Compound & Space group & Theory & Result \\
\hline
Ca$_{6}$Sb$_{2}$ON & Fm$\bar{3}$m, #225 & r2SCAN & imaginary part of the interband dielectric function at 0.5 eV 10; imaginary part of the interband dielectric function at 0.75 eV 7.0; imaginary part of the interband dielectric function at 1 eV 3.5; imaginary part of the interband dielectric function at 1.25 eV 2.4; imaginary part of the interband dielectric function at 1.5 eV 2.0; imaginary part of the interband dielectric function at 2 eV 1.4 \\
La$_{6}$GeP$_{2}$S$_{3}$ & C2/m, #12 & r2SCAN+rVV10 & imaginary part of the interband dielectric function at 0.5 eV 3.4; imaginary part of the interband dielectric function at 0.75 eV 2.2; imaginary part of the interband dielectric function at 1 eV 2.4; imaginary part of the interband dielectric function at 1.25 eV 4.8; imaginary part of the interband dielectric function at 1.5 eV 5.3; imaginary part of the interband dielectric function at 2 eV 4.0 \\
zirconium niobium mercury carbide ZrNbHgC & P$\bar{3}$m1, #164 & r2SCAN & imaginary part of the interband dielectric function at 3 eV 13; imaginary part of the interband dielectric function at 5 eV 8.7 \\
SrZnSi & P-6m2 & r2SCAN & imaginary part of the interband dielectric function at 3 eV 8.6; imaginary part of the interband dielectric function at 5 eV 6.2 \\
scandium gallium tin nitride Sc$_{4}$GaSnN & Cmcm, #63 & r2SCAN & imaginary part of the interband dielectric function at 3 eV 13; imaginary part of the interband dielectric function at 5 eV 8.7 \\
CrFeIr6 & P4/mmm & r2SCAN & imaginary part of the interband dielectric function at 0.5 eV 166; imaginary part of the interband dielectric function at 0.75 eV 90; imaginary part of the interband dielectric function at 1 eV 61; imaginary part of the interband dielectric function at 1.25 eV 55; imaginary part of the interband dielectric function at 1.5 eV 45; imaginary part of the interband dielectric function at 2 eV 40 \\
Rh-Pd-Pt compound RhPdPt$_{2}$ & R$\bar{3}$m, #166 & r2SCAN & imaginary part of the interband dielectric function at 3 eV 12; imaginary part of the interband dielectric function at 5 eV 4.4 \\
Sc-Ru-Ga compound ScRu$_{3}$Ga$_{2}$ & P$\bar{3}$m1, #164 & r2SCAN & imaginary part of the interband dielectric function at 3 eV 15; imaginary part of the interband dielectric function at 5 eV 12 \\
V-W-Cr compound VWCr$_{2}$ & Fm$\bar{3}$m, #225 & r2SCAN & imaginary part of the interband dielectric function at 3 eV 28; imaginary part of the interband dielectric function at 5 eV 16 \\
gold bismuth arsenide AuBiAs & P3m1, #156 & r2SCAN & imaginary part of the interband dielectric function at 3 eV 5.9; imaginary part of the interband dielectric function at 5 eV 3.0 \\
Dy5NiPb3 & P63/mcm & r2SCAN & imaginary part of the interband dielectric function at 0.5 eV 52; imaginary part of the interband dielectric function at 0.75 eV 38; imaginary part of the interband dielectric function at 1 eV 23; imaginary part of the interband dielectric function at 1.25 eV 19; imaginary part of the interband dielectric function at 1.5 eV 19; imaginary part of the interband dielectric function at 2 eV 16 \\
Zr$_{5}$Si$_{3}$Bi & P6$_{3}$/mcm, #193 & r2SCAN & imaginary part of the interband dielectric function at 0.5 eV 47; imaginary part of the interband dielectric function at 0.75 eV 40; imaginary part of the interband dielectric function at 1 eV 35; imaginary part of the interband dielectric function at 1.25 eV 28; imaginary part of the interband dielectric function at 1.5 eV 28; imaginary part of the interband dielectric function at 2 eV 21 \\